Calculated properties

Compound  Symmetry  Case  Theory  Result
PtAuZn6  R-3m  -  DFT (r2SCAN)  energy above hull 84 meV/atom; cohesive energy 2.47 eV/atom; states at Fermi level 0.21 per eV per atom; unenhanced Sommerfeld coefficient 4.08 mJ/(mol K²); density 11.26 g/cm³; formation energy with spin-orbit coupling -0.226 eV/atom
Cu3Sn  -  -  DFT (r2SCAN)  volume change on forming from the elements -9.40 %; heat of formation -0.76 kJ/mol; energy above competing phases 9.24 kJ/mol
VIr2Pd  Ama2  -  DFT (r2SCAN)  energy above hull 84 meV/atom; cohesive energy 6.13 eV/atom; states at Fermi level 0.69 per eV per atom; unenhanced Sommerfeld coefficient 6.52 mJ/(mol K²); density 16.17 g/cm³; formation energy with spin-orbit coupling -0.378 eV/atom
(001)-oriented Ti5Co6Zn surface  Immm  6.2 Å thick film  PBEsol+DMFT  electronic heat capacity coefficient γ 25.12 mJ/(mol K²)
LaZnAsN  R3m  -  DFT (r2SCAN)  energy above hull 81 meV/atom; cohesive energy 4.14 eV/atom; states at Fermi level 0.80 per eV per atom; unenhanced Sommerfeld coefficient 7.56 mJ/(mol K²); density 5.86 g/cm³
Pd2Ag2Bi  C2/m  -  DFT (r2SCAN)  energy above hull 73 meV/atom; cohesive energy 3.34 eV/atom; states at Fermi level 0.35 per eV per atom; unenhanced Sommerfeld coefficient 4.15 mJ/(mol K²); density 11.73 g/cm³; formation energy with spin-orbit coupling -0.062 eV/atom
Mg12Au2Ga5  C2/m  -  DFT (r2SCAN)  energy above hull 84 meV/atom; cohesive energy 2.38 eV/atom; states at Fermi level 0.32 per eV per atom; unenhanced Sommerfeld coefficient 14.1 mJ/(mol K²); density 4.56 g/cm³; formation energy with spin-orbit coupling -0.203 eV/atom
RbYO2  R-3m  -  DFT (r2SCAN)  vibrational entropy (50 K) 9.6 J/(mol K); vibrational entropy (100 K) 32.0 J/(mol K); vibrational entropy (200 K) 74.0 J/(mol K); vibrational entropy (298 K) 106.4 J/(mol K); vibrational entropy (600 K) 171.2 J/(mol K); vibrational entropy (1000 K) 220.8 J/(mol K)
Sr3AgBi3  C2/m  -  r2SCAN+rVV10  energy above hull 70 meV/atom; cohesive energy 3.20 eV/atom; states at Fermi level 0.11 per eV per atom; unenhanced Sommerfeld coefficient 1.82 mJ/(mol K²); density 7.12 g/cm³; formation energy with spin-orbit coupling -0.808 eV/atom
CaRh4Zn8  I4/mmm  -  DFT (r2SCAN)  energy above hull 37 meV/atom; cohesive energy 3.17 eV/atom; states at Fermi level 0.32 per eV per atom; unenhanced Sommerfeld coefficient 9.9 mJ/(mol K²); density 8.06 g/cm³
DyNiIn2  Cmcm  -  DFT (r2SCAN)  energy above hull 0.0 meV/atom; states at Fermi level 0.42 per eV per atom; unenhanced Sommerfeld coefficient 3.92 mJ/(mol K²); density 9.16 g/cm³
PbB5O7F3  Cmc21  -  DFT (r2SCAN)  vibrational entropy (50 K) 27 J/(mol K); vibrational entropy (100 K) 74 J/(mol K); vibrational entropy (200 K) 160 J/(mol K); vibrational entropy (298 K) 237 J/(mol K); vibrational entropy (600 K) 429 J/(mol K); vibrational entropy (1000 K) 606 J/(mol K)